Calculated properties

At the DFT (r2SCAN) level, YWC2 (space group #62) shows a permittivity at 633 nm (ε1) of 6.1 and a permittivity at 633 nm (ε2) of 19.
According to r2SCAN+rVV10, Lu2MnSe4 (space group Fd-3m) (at 600 K) has a lattice thermal conductivity of 2.1 W/(m K), an isotopically pure lattice thermal conductivity of 2.2 W/(m K), a lattice thermal conductivity in 100 nm grains of 1.4 W/(m K), a lattice thermal diffusivity of 1.4 mm²/s, an isochoric heat capacity of 1.57 MJ/(m³ K) and a heat capacity weighted anharmonic linewidth percent of frequency of 2.9.
At the r2SCAN+rVV10 level, SrNiBi3 (space group Pmn21) shows a field gradient Vzz (Sr) of 2.88 ×10²¹ V/m², a field gradient's asymmetry (Sr) of 0.79, a quadrupole coupling size (Sr) of 21.3 MHz, a highest NQR line (Sr) of 3.36 MHz, a field gradient Vzz (Ni) of -2.92 ×10²¹ V/m² and a field gradient's asymmetry (Ni) of 0.04.
At the r2SCAN+DMFT at 600 K with a fixed double counting level, Hf3Fe2Rh3Sn3 (space group #44) (double counting: fixed, bands: r2scan, kelvin: 600) shows a magnetic ions' share of the states at the poorer edge of the gap by DMFT, taken as 0 if there is no gap or a wide band sets it of 0.00 %.